Calculated properties

| Crystal | Space group | Case | Method | Frequency at which the normalised accumulated lattice thermal conductivity for 100 nm crystallites reaches 50% [1/cm] | Frequency at which the normalised accumulated lattice thermal conductivity for 100 nm crystallites reaches 90% [1/cm] |
|---|---|---|---|---|---|
| BiSb$_3$Te$_6$ | R3m, no. 160 | temperature: 300 K | r²SCAN+rVV10 | 33 | 106 |
| SrGeTeO$_6$ | P312, no. 149 | temperature: 600 K | DFT (r2SCAN) | 88 | 313 |
| FeAl2O4 | I41/amd | at 300 K | r²SCAN+U | 130 | 396 |
| W$_3$MoSe$_4$S$_4$ | P-6m2, no. 187 | temperature: 300 K | r²SCAN+rVV10 | 101 | 144 |
| Ca$_2$Ni$_3$O$_8$ | C2/m, no. 12 | temperature: 300 K | r²SCAN+U | 122 | 269 |
| double perovskite La$_2$MgSnO$_6$ | - | temperature: 600 K | DFT (r2SCAN) | 60 | 300 |
| FeCrTeO$_6$ | P4$_2$nm, no. 102 | temperature: 300 K | r²SCAN+U | 123 | 269 |
| SnTaO$_3$ | C2, no. 5 | temperature: 300 K | DFT (r2SCAN) | 58 | 223 |
| beta-VO(PO4) | Pnma | at 300 K | DFT (r2SCAN) | 94 | 369 |
| CrPS$_4$ | P-1, no. 2 | temperature: 300 K | r²SCAN+rVV10 | 76 | 215 |
| CaMgSi | Pnma, no. 62 | temperature: 300 K | DFT (r2SCAN) | 105 | 210 |
| V$_2$OF$_5$ | P1, no. 1 | temperature: 600 K | r²SCAN+U | 93 | 305 |
| AgAlSnTe$_4$ | I-4, no. 82 | temperature: 600 K | r²SCAN+rVV10 | 28 | 52 |
| BaGa$_2$Ge$_2$O$_8$ | P2$_1$/c, no. 14 | temperature: 600 K | DFT (r2SCAN) | 39 | 165 |
| TiAuIn | F-43m, no. 216 | temperature: 600 K | DFT (r2SCAN) | 57 | 127 |
| Fe5O8 | C2/m | at 600 K | r²SCAN+U | 87 | 305 |
| Sr3Al2P4 | Pnnm | at 600 K | r²SCAN+rVV10 | 66 | 218 |
| Sn$_2$O$_3$ | R-3, no. 148 | temperature: 300 K | r²SCAN+rVV10 | 61 | 151 |
| C-type Tm$_2$Si$_2$O$_7$ | - | temperature: 300 K | DFT (r2SCAN) | 82 | 331 |
| Nd3AgSiSe7 | P63 | at 300 K | r²SCAN+rVV10 | 44 | 92 |
| ZnAlPS | R3m, no. 160 | temperature: 600 K | DFT (r2SCAN) | 97 | 214 |
| CuScS$_2$ | Pnma, no. 62 | temperature: 300 K | DFT (r2SCAN) | 55 | 213 |
| CaHfV$_2$O$_8$ | I-4m2, no. 119 | temperature: 300 K | DFT (r2SCAN) | 79 | 285 |
| GaVO$_4$ | Cmcm, no. 63 | temperature: 600 K | DFT (r2SCAN) | 102 | 334 |